compound	symmetry	method	conventional cell volume [Å³]	number of atoms in the cell	volume per atom [Å³]
α-Sn	Fd-3m	WC	277.9	8	34.73